Computed values

When Sc₃Hf₃TaN₈ [#166] is calculated with DFT (r2SCAN), the average interband dielectric loss factor ε″ over the 800–2500 nm band is 2.5. We ran r²SCAN+rVV10 on LaCo₂GeP [#107] and found that its computed E_g is 0.0 eV. We ran DFT (r2SCAN) on Sc₃Ru₅Si₂ [#127] and found that its electric field gradient V_zz at Si is 0.79 ×10²¹ V/m² and its EFG asymmetry parameter η at the Si site is 0.23. We ran DFT (r2SCAN) on Ag₄Al₃ [#8] and found that its mean Bader basin volume V_Bader of Ag is 19.1 Å3 and its mean Bader basin volume V_Bader of Al is 13.0 Å3. We ran DFT (r2SCAN) on Sr₃ZnTa₂O₉ [#164] (remark: has imaginary modes; without LO-TO splitting) and found that its ω_max(Γ) is 875 cm-1. When V_{Na} in α-NaSbS₂ (optimal growth conditions for forming the defect) is calculated with r²SCAN with HSE06 band edges, the midgap formation energy is -0.09 eV. When EuScGe [#139] is calculated with DFT (r2SCAN), the elastic stiffness C11 is 97.2 GPa, the elastic stiffness C12 is 33.6 GPa, the elastic stiffness C13 is 22.8 GPa, the elastic stiffness C33 is 108 GPa, the elastic stiffness C44 is 31.0 GPa and the elastic stiffness C66 is 58.3 GPa. When Sc₃Ni₂Al₇ [#166] is calculated with DFT (r2SCAN), the mean Bader basin volume V_Bader of Sc is 12.5 Å3, the mean Bader basin volume V_Bader of Ni is 27.0 Å3 and the mean Bader basin volume V_Bader of Al is 15.0 Å3.